Task: estimate the MACE-MPA-0 (machine-learned potential) result for Sc₅C (space group No. 166).
Answer: volume of the conventional unit cell (hexagonal axes, 18 atoms) 382.0 Å³

Q: What does r2SCAN meta-GGA give for γ-zirconium monohydride?
A: The unit cell volume is 52.40 Å³, the number of formula units Z is 2 and the volume per atom is 13.10 Å³.